Computed values

- PdPtSi (space group P-62m): r2SCAN meta-GGA unscreened plasma energy of the conduction electrons 3.86 eV, minimum Drude plasma frequency over polarization directions 3.65 eV, ħω of the lowest plasmon 16.76 eV, localized surface plasmon resonance quality factor −ε1/ε2 at 633 nm 0.24, solar absorptance αs (opaque) 45 %, luminous transmittance of a 10 nm thick film 26 %
- Mg2Au4GaSn (space group R-3m): r2SCAN meta-GGA unscreened plasma energy of the conduction electrons 6.24 eV, minimum Drude plasma frequency over polarization directions 6.18 eV, ħω of the lowest plasmon 11.84 eV, localized surface plasmon resonance quality factor −ε1/ε2 at 633 nm 0.96, solar absorptance αs (opaque) 21 %, luminous transmittance of a 10 nm thick film 14 %
- Sc3AgGa5 (space group P-62m): r2SCAN meta-GGA unscreened plasma energy of the conduction electrons 3.08 eV, minimum Drude plasma frequency over polarization directions 2.96 eV, ħω of the lowest plasmon 14.41 eV, solar absorptance αs (opaque) 45 %, luminous transmittance of a 10 nm thick film 17 %, spectral width of the indefinite-permittivity range 0.00 eV
- Sr2ZnIn2 (space group Amm2): r2SCAN meta-GGA unscreened plasma energy of the conduction electrons 4.69 eV, minimum Drude plasma frequency over polarization directions 4.08 eV, ħω of the lowest plasmon 10.69 eV, localized surface plasmon resonance quality factor −ε1/ε2 at 633 nm 0.56, solar absorptance αs (opaque) 36 %, luminous transmittance of a 10 nm thick film 40 %